DFT results

BaCu (space group P6<sub>3</sub>/mmc)
functional: r²SCAN+rVV10
ε<sub>2</sub>^inter(0.5 eV): 55
ε<sub>2</sub>^inter(0.75 eV): 32
ε<sub>2</sub>^inter(1 eV): 22
ε<sub>2</sub>^inter(1.25 eV): 18
ε<sub>2</sub>^inter(1.5 eV): 20
ε<sub>2</sub>^inter(2 eV): 7.8